| Crystal | Space group | System | Method | Remark | net magnetic moment μ [μB per atom] |
|---|---|---|---|---|---|
| Ag2PtO4 | C2/m, monoclinic | - | DFT (r2SCAN) | - | 0.3 |
| MoAu3P2 | Cm, monoclinic | - | r2SCAN+rVV10 | - | 0.0 |
| La6IrGe2 | P-62m, hexagonal | - | DFT (r2SCAN) | - | 0.0 |
| CdBeTe2 | Pna21, orthorhombic | - | HSE06+D3 | - | 0.0 |
| Nb6WFe | I4/mmm, tetragonal | - | DFT (r2SCAN) | - | 0.0 |
| VSn2PtSe8 | P3m1, trigonal | +1.6% uniaxial deformation along [0001] | hybrid DFT (HSE06) | - | 0.1 |
| Ni2MoS5 | Pmn21, orthorhombic | - | r2SCAN+rVV10 | the magnetic order is undecided | 0.0 |
| Mg5MnS6 | C2/m, monoclinic | - | DFT (r2SCAN) | - | 0.0 |